| formula | symmetry | case | theory | result |
|---|---|---|---|---|
| trigonal Ga4N2PAs | P3m1 | - | MS-PBEl | average DOS within approximately ±0.2 eV of the Fermi level 0.080 states/eV per atom |
| white tin (Sn) | - | -0.5% [001] uniaxial strain | HSE | average DOS within approximately ±0.2 eV of the Fermi level 0.414 states/eV per atom; average electron speed at the Fermi level 14.43 10⁵ m/s; E(ε) − E(0) 0.117 meV/atom; uniaxial stress σ (positive in tension) -0.408 GPa |